YAB (YAl3(BO3)4) (R32) | revTPSS | volume of the conventional unit cell (hexagonal axes, 60 atoms): 544.2 Å³
rhombohedral Fe3GaAs2 (R-3m, No. 166) | r2SCAN | unit-cell volume (hexagonal axes): 268.2 Å³ | number of atoms in the cell: 18 | volume per atom: 14.90 Å³
tetragonal MnFe6Pt (P4/mmm, No. 123) | PET-OMat-S (machine-learned potential) | cell volume V (8 atoms): 98.02 Å³
trigonal NiCoS2 (P-3m1, No. 164) | PBEsol | unit-cell volume (Z = 1): 49.43 Å³
In4GaP5 (I-4) | MACE-MPA-0 (machine-learned potential) | cell volume: 509.7 Å³ | number of formula units Z: 2
monoclinic FePdF5 (C2/c, No. 15) | r2SCAN+U | unit cell volume: 374.1 Å³ | number of formula units Z: 4
tetragonal V3Ge (P4/mmm, No. 123) | PET-OMAD-S (machine-learned potential) | cell volume V: 52.13 Å³ | number of atoms in the cell: 4
monoclinic AgHgAsS3 (Cc, No. 9) | r2SCAN+D3(BJ) | conventional cell volume: 526.7 Å³ | number of formula units Z: 4
rhombohedral MgHgS2 (R3m, No. 160) | rev-vdW-DF2 | unit cell volume (hexagonal axes): 264.5 Å³ | number of formula units Z: 3
cubic Na2BaSiO4 (P213, No. 198) | r2SCAN | volume of the conventional unit cell: 435.5 Å³ | number of formula units Z: 4
cubic CaAg (Pm-3m, No. 221) | r2SCAN | unit cell volume (Z = 1): 50.09 Å³
tetragonal NiMnN2 (I-42d, No. 122) | PBEsol | unit cell volume: 152.0 Å³ | number of formula units Z: 4
rhombohedral GeTe | SCAN | volume of the unit cell (hexagonal axes): 159.9 Å³ | number of formula units Z: 3
monoclinic SnGe2O6 (C2/c, No. 15) | r2SCAN | unit cell volume (36 atoms): 479.5 Å³ | volume per atom: 13.32 Å³
trigonal AuCdSn2 (P-3m1, No. 164) | PET-OMat-S (machine-learned potential) | unit cell volume: 106.5 Å³ | number of atoms in the cell: 4 | volume per atom: 26.64 Å³
monoclinic GaBAl2As2Sb2 (Cm, No. 8) | PET-OMat-S (machine-learned potential) | conventional cell volume: 380.7 Å³ | number of formula units Z: 2